| crystal | space group | case | method | result |
|---|---|---|---|---|
| Cs3SbSeS3 | R3c, #161 | 121Sb Mössbauer spectrum | r2SCAN+rVV10 | Sb isomer shift relative to InSb 2.57 mm/s; eQV_zz(Sb) 1.19 mm/s; electric field gradient (EFG) V_zz at antimony nuclei -2.71 ×10²¹ V/m²; asymmetry parameter η of the Sb EFG tensor 0.00 |
| CsAg2SbSe4 | I222, #23 | 121Sb Mössbauer spectrum | r2SCAN+rVV10 | Sb isomer shift relative to InSb 1.11 mm/s; eQV_zz(Sb) -0.16 mm/s; electric field gradient (EFG) V_zz at antimony nuclei 0.36 ×10²¹ V/m²; asymmetry parameter η of the Sb EFG tensor 0.05 |
| CaCuSbSe3 | P21/m | 121Sb Mössbauer spectrum | r2SCAN meta-GGA | Sb isomer shift relative to InSb -8.34 mm/s; eQV_zz(Sb) 2.87 mm/s; electric field gradient (EFG) V_zz at antimony nuclei -6.55 ×10²¹ V/m²; asymmetry parameter η of the Sb EFG tensor 0.35 |
| Ba2Pd4Sn3Sb | P-4m2, #115 | 121Sb Mössbauer spectrum | r2SCAN meta-GGA | Sb isomer shift relative to InSb 0.09 mm/s; eQV_zz(Sb) 8.83 mm/s; electric field gradient (EFG) V_zz at antimony nuclei -20.1 ×10²¹ V/m²; asymmetry parameter η of the Sb EFG tensor 0.00 |
| Pd9AgSb2 | P4/mmm | 121Sb Mössbauer spectrum | r2SCAN meta-GGA | Sb isomer shift relative to InSb 0.56 mm/s; eQV_zz(Sb) 1.10 mm/s; electric field gradient (EFG) V_zz at antimony nuclei -2.50 ×10²¹ V/m²; asymmetry parameter η of the Sb EFG tensor 0.00 |
| Cu2Au4GaSb | R-3m, #166 | 121Sb Mössbauer spectrum | r2SCAN meta-GGA | Sb isomer shift relative to InSb -3.49 mm/s; eQV_zz(Sb) -7.75 mm/s; electric field gradient (EFG) V_zz at antimony nuclei 17.7 ×10²¹ V/m²; asymmetry parameter η of the Sb EFG tensor 0.00 |
| Ni21B6Sb2 | Fm-3m, #225 | 121Sb Mössbauer spectrum | r2SCAN meta-GGA | Sb isomer shift relative to InSb 2.74 mm/s; eQV_zz(Sb) 0.00 mm/s |